La2Mg6Ge3 (space group P-62m) by DFT (r2SCAN) → shear modulus 42.5 GPa, Young's modulus E 102 GPa, Poisson ratio (ν) 0.20, theoretical density 4.13 g/cm^3, K 55.8 GPa, elastic anisotropy (universal index) 0.03
NbRh2 (space group Cmmm) by DFT (r2SCAN) → shear modulus 107 GPa, Young's modulus E 283 GPa, Poisson ratio (ν) 0.32, theoretical density 11.1 g/cm^3, K 256 GPa, elastic anisotropy (universal index) 0.51
NaCaHgAlS4 (space group Pc) by DFT-PBEsol → shear modulus 20 GPa, Young's modulus E 50 GPa
Sc3Te3Se (space group I4_132) by r²SCAN+rVV10 → shear modulus 36 GPa, Young's modulus E 89 GPa
HfNi5B2 (space group Immm) by DFT (r2SCAN) → shear modulus 117 GPa, Young's modulus E 303 GPa, Poisson ratio (ν) 0.29, theoretical density 9.93 g/cm^3, K 244 GPa, elastic anisotropy (universal index) 0.74
Ti2GaC MAX phase (space group P63/mmc) by DFT (r2SCAN) → shear modulus 119 GPa, Young's modulus E 283 GPa
LaLuO3 (space group R-3) by DFT (r2SCAN) → shear modulus 49.7 GPa, Young's modulus E 132 GPa, Poisson ratio (ν) 0.33, theoretical density 7.75 g/cm^3, K 126 GPa, elastic anisotropy (universal index) 0.48
LaZn2PN4 (space group I-42m) by r²SCAN+rVV10 → shear modulus 82 GPa, Young's modulus E 213 GPa
Ta5GeSi2 (space group I4/mcm) by DFT (r2SCAN) → shear modulus 138 GPa, Young's modulus E 344 GPa, Poisson ratio (ν) 0.24, theoretical density 13.4 g/cm^3, K 225 GPa, elastic anisotropy (universal index) 0.03
TiPt9Al2 (space group P4/mmm) by DFT (r2SCAN) → shear modulus 101 GPa, Young's modulus E 267 GPa, Poisson ratio (ν) 0.32, theoretical density 17.3 g/cm^3, K 251 GPa, elastic anisotropy (universal index) 0.20
U4Ru7B6 (space group Im-3m) by DFT (r2SCAN) → shear modulus 107 GPa, Young's modulus E 277 GPa
CaFe2O4-type BaGd2O4 by DFT (r2SCAN) → shear modulus 57.4 GPa, Young's modulus E 148 GPa, Poisson ratio (ν) 0.29, theoretical density 7.58 g/cm^3, K 115 GPa, elastic anisotropy (universal index) 0.12
La6Bi3Te2Se (space group C2/m) by r²SCAN+rVV10 → shear modulus 31.6 GPa, Young's modulus E 80.4 GPa, Poisson ratio (ν) 0.27, theoretical density 7.28 g/cm^3, K 58.5 GPa, elastic anisotropy (universal index) 2.3
Ti4WMn5 (space group P4/mmm) by DFT (r2SCAN) → shear modulus 86.3 GPa, Young's modulus E 218 GPa, Poisson ratio (ν) 0.26, theoretical density 8.06 g/cm^3, K 154 GPa, elastic anisotropy (universal index) 0.36
Mn3Co7Si2 (space group Immm) by DFT (r2SCAN) → shear modulus 119 GPa, Young's modulus E 302 GPa
C12H22BN (space group P2_1) by r²SCAN+rVV10 → shear modulus 6.5 GPa, Young's modulus E 16.5 GPa, Poisson ratio (ν) 0.26, theoretical density 1.21 g/cm^3, K 11.4 GPa, elastic anisotropy (universal index) 0.59